Calculated properties

A F-for-Br substitution in rubidium tetrabromoaurate (RbAuBr4) [P2_1/c, No. 14] (atomic position 4e: 0.11, 0.01, 0.38) was studied in DD-RSH-CAM, where its (0/+) donor level above the valence band equals 0.84 eV and its (0/+) donor level below the conduction band equals 2.58 eV.
F on O's site in Ba2LaSbO6 [R-3] was studied in r2SCAN with HSE06 band edges, where its (−/+) transition level above the valence band equals 4.10 eV and its (−/+) transition level below the conduction band equals 1.75 eV.
A Ge-for-Al substitution paired with a N vacancy in 2H-aluminum nitride was studied in PBE0 (remark: Ge_Al–v_N(-4) may not be converged; a lower state of Ge_Al–v_N(-3) may be missing), where its (4−/3−) transition level above the valence band equals 5.78 eV.
Experiment gives Si (Fd-3m) a defect level below the conduction band of 0.069 eV (for Bi, donor, ground state) and a defect level below the conduction band of 69 meV, or 0.069 eV (for Bi, donor ground state). Within HSE06, a substitutional Bi impurity in diamond cubic silicon is found to have a (0/+) donor level above the valence band of 1.10 eV and a (0/+) donor level below the conduction band of 0.04 eV.